At the HSE06 hybrid DFT level, MgZn7O8 (space group Cm) shows an ion-clamped dielectric constant of 3.62, a refractive index n of 1.90, a n_max − n_min of 0.016, a sub-bandgap reflectance of 0.097 and an electronic polarizability αe of 21.0 Å³ per formula unit. At the r2SCAN meta-GGA level, Gd₂OSe₂ (space group Pnma) shows a r.m.s. amplitude of vibration of gadolinium parallel to the a axis at 298 K of 0.088 Å, an rms displacement u_rms of Gd along [010] at T = 298 K of 0.080 Å, a Gd c-axis RMS displacement at 298 K of 0.082 Å, a r.m.s. amplitude of vibration of oxygen parallel to the a axis at 298 K of 0.084 Å, an rms displacement u_rms of O along [010] at T = 298 K of 0.083 Å and an O c-axis RMS displacement at 298 K of 0.082 Å. According to HSE06 hybrid DFT, Na₃LiTc₂O₆ (space group C2/m) has a theoretical energy band gap of 3.51 eV. According to r2SCAN meta-GGA, Ca₂CuZn₄Ga₃ (space group P-4m2) has an average volume per atom of 18.4 A^3/atom. According to r2SCAN meta-GGA, La₈FeNi₂ (space group C2/m) has an average volume per atom of 31.8 A^3/atom. At the r2SCAN+U+rVV10 level, Tl₂CrCl₆ (space group Fm-3m) shows an E_f of -1.16 eV per atom. According to r2SCAN meta-GGA, the (11-21) surface of Sr₃ZnNb₂O₉ (space group P-3m1) (O (out of NbO₂) termination above SrO, NbO (out of NbO₂) and SrO, from the bulk band edges) has a surface EA of 2.13 eV. At the HSE06 hybrid DFT level, C₈H₈N₂O₂S₄Zn (space group P-1) shows a theoretical energy band gap of 3.85 eV. According to GGA-PBEsol, MnIrGa (space group I4mm) (remark: not the ground state) has a bulk modulus B of 232 GPa. According to DSH, Cd₂Ga₂O₅ (space group R3m) has a theoretical energy band gap of 2.08 eV. According to r2SCAN with HSE06 band edges, a missing fluorine atom in SrCaMg₂F₈ (space group I-4) (site 8g at 0.18 0.75 0.83) (remark: From another starting structure this defect rearranged the whole cell, so a lower form exists, its energies are upper limits, and its levels may be wrong) has a (+1/0) donor level above the valence band of 7.61 eV, a (+1/0) donor level below the conduction band of 1.54 eV, a (0/-1) acceptor level above the valence band of 7.62 eV and a (0/-1) acceptor level below the conduction band of 1.53 eV. According to HSE06 hybrid DFT, a neutral Cu interstitial in Au6CuInSn8 (space group P-3m1) (48-atom cell) has a density of states within about 0.4 eV of the Fermi energy of 0.308 states/eV per atom. According to r2SCAN meta-GGA, Fe₅Co₃ (space group C2/m) has a n(Fe 3d) per atom summed over filled states of 6.7, an occupied Fe 3d band center relative to the Fermi level of -2.92 eV, a n(Co 3d) per atom summed over filled states of 7.8 and an occupied Co 3d band center relative to the Fermi level of -2.91 eV. According to r2SCAN meta-GGA, Mg₂Cr₃VS₈ (space group R-3m) has a theoretical direct gap Eg^dir of 0.55 eV. According to r2SCAN meta-GGA, La3Co2(CN)2N (space group I4/mmm) has an unscreened intraband plasma energy of 3.29 eV, a lowest bare plasma energy over all polarisations of 2.11 eV, a lowest plasmon energy of 13.59 eV, a percentage of solar radiation absorbed by an opaque slab of 61 %, a luminous transmittance of a 10 nm thick film of 38 % and a hyperbolic window width of 0.00 eV. At the r2SCAN meta-GGA level, BiCm3Ru4O14 (space group C2) shows a distance to the convex hull of 10 meV/atom, a cohesive energy of the solid of 5.59 eV per atom, a density of 9.47 g cm⁻³, a M_tot of 0.00 μB per formula unit and a ΔEf with SOC of -1.987 eV per atom.